First-principles data

crystal; symmetry; system; functional; remark; result
tetragonal Hf1 O4 Si1; #141; hafnium–oxygen divacancy (v_{Hf}–v_{O}); r2SCAN meta-GGA; "the host may rearrange around v_Hf–v_O(+3); v_Hf–v_O(+3) may not be converged; the host may rearrange around v_Hf(+1)"; E_bind for (v_{Hf}-v_{O})^{+3} from v_{Hf}^{+1} + v_{O}^{+2} (energy released on pairing) 1.37 eV
monoclinic Ga1 In1 O4 Zn1; #10; Zn–H defect pair (Zn_{Ga}–H_{i}), ordered alloy phase; r2SCAN meta-GGA; -; E_bind for (Zn_{Ga}-H_{i})^{0} from Zn_{Ga}^{-1} + H_{i}^{+1} (energy released on pairing) 0.60 eV
monoclinic HfO2; #14; La–Sn defect pair (La_{Hf}–Sn_{Hf}); PBE0; the host may rearrange around La_Hf(+2); E_bind for (La_{Hf}-Sn_{Hf})^{+2} from La_{Hf}^{+2} + Sn_{Hf}^{0} (energy released on pairing) 0.43 eV
h-BN; #194; B–vacancy defect pair (B_{N}–v_{N}); PBE0; -; "E_bind for (B_{N}-v_{N})^{+1} from B_{N}^{0} + v_{N}^{+1} (energy released on pairing) 0.82 eV; E_bind for (B_{N}-v_{N})^{0} from B_{N}^{0} + v_{N}^{0} (energy released on pairing) 2.02 eV"